Simulation summary

| Crystal | Space group | Method | Cell volume [Å³] | Number of formula units Z |
|---|---|---|---|---|
| Ca4 Ir2 N4 Pt1 Ru1 | Fmmm | PET-OMat-S (machine-learned potential) | 804.5 | 4 |